[PBEsol+DMFT] P2 Se4 Ti1 Zr3 (space group Pm, monoclinic): Sommerfeld constant = 8.32 mJ/(mol K²)